DFT results

## tetragonal Hf4PdZn3 (P4/mmm, #123)
r2SCAN results
shortest Hf–Zn bond length: 2.84 Å
shortest Hf–Pd bond length: 2.86 Å